r²SCAN+rVV10 with HSE06 band edges gives hydrogen at an interstitial site in ordered Sn0.5Ge0.5Te [R3m] (growth conditions giving the lowest defect formation energy) a formation energy with Fermi level at valence band top (charge +1) of 1.42 eV, a formation energy with Fermi level at valence band top (charge 0) of 0.91 eV and a formation energy with Fermi level at valence band top (charge -1) of 0.91 eV.
r²SCAN with HSE06 band edges gives a vacancy on the zinc sublattice in ilmenite SnZnO3 (growth conditions giving the lowest defect formation energy) a formation energy with Fermi level at valence band top (charge +4) of 1.87 eV, a formation energy with Fermi level at valence band top (charge +3) of 2.00 eV, a formation energy with Fermi level at valence band top (charge +2) of 2.77 eV, a formation energy with Fermi level at valence band top (charge 0) of 5.00 eV, a formation energy with Fermi level at valence band top (charge -1) of 5.99 eV and a formation energy with Fermi level at valence band top (charge -2) of 7.41 eV.
r²SCAN+rVV10 with HSE06 band edges predicts that hydrogen at an interstitial site in β-SeO2 [Pmc2_1] (growth conditions giving the lowest defect formation energy) (remark: The perfect crystal gains by a distortion that a defect or a carrier set off in another calculation, so it is probably unstable at 0 K, and these numbers are for the undistorted form) has a formation energy with Fermi level at valence band top (charge +1) of -1.94 eV, a formation energy with Fermi level at valence band top (charge 0) of 1.30 eV and a formation energy with Fermi level at valence band top (charge -1) of 4.56 eV.
r²SCAN with HSE06 band edges gives O vacancy in UO2Cl2 [Pnma] (site 4c at 0.3 0.25 0.94, in equilibrium with the phases into which the crystal would decompose) (remark: further charges may be stable) a formation energy with Fermi level at valence band top (charge +2) of -1.11 eV, a formation energy with Fermi level at valence band top (charge +1) of -0.63 eV and a formation energy with Fermi level at valence band top (charge 0) of 1.14 eV.
r²SCAN with HSE06 band edges predicts that a molybdenum-on-magnesium antisite in Mo3Mg2O8 [P6_3mc] (Wyckoff 2b, x = 1/3, y = 2/3, z = 0.44, at the chemical potential limit most favourable to the defect) (remark: further charges may be stable) has a formation energy with Fermi level at valence band top (charge +3) of -2.88 eV, a formation energy with Fermi level at valence band top (charge +2) of -2.46 eV and a formation energy with Fermi level at valence band top (charge +1) of -1.49 eV.
r²SCAN with HSE06 band edges gives an antimony-for-tellurium substitution in Mg3TeO6 [R-3] (3a site (0, 0, 0), most favorable growth conditions for the defect) (remark: further charges may be stable) a formation energy with Fermi level at valence band top (charge +1) of 2.04 eV, a formation energy with Fermi level at valence band top (charge 0) of 1.63 eV and a formation energy with Fermi level at valence band top (charge -1) of 3.14 eV.
r²SCAN with HSE06 band edges gives Cl on O's site in SrHg2O2Cl2 [P21/c] (site 4e at 0.33 0.08 1.0, in equilibrium with the phases into which the crystal would decompose) a formation energy with Fermi level at valence band top (charge -1) of 3.93 eV.
r²SCAN with HSE06 band edges predicts that a manganese-for-magnesium substitution in MgSiP2 [Pna2_1] (growth conditions giving the lowest defect formation energy) (remark: further charges may be stable) has a formation energy with Fermi level at valence band top (charge -1) of 2.49 eV and a formation energy with Fermi level at valence band top (charge -2) of 5.50 eV.